Simulation summary

Mg3In2S6 (space group R3) by r2SCAN+rVV10 => electron density-of-states effective mass 0.29 m_0, CB effective density of states at 300 K 3.8e+18 per cm³, energy offset of the second conduction band from the first 1.77 eV, hole mass 1.8 m_0, hole density-of-states effective mass 2.8 m_0, effective density of states in the valence band at 300 K 1.2e+20 per cm³
C8H8F4I2N2 (space group P2_1/c) by r2SCAN+rVV10 => electron density-of-states effective mass 9.4 m_0, CB effective density of states at 300 K 7.3e+20 per cm³, energy offset of the second conduction band from the first 0.00 eV, hole mass 7.7 m_0, hole density-of-states effective mass 12 m_0, effective density of states in the valence band at 300 K 1e+21 per cm³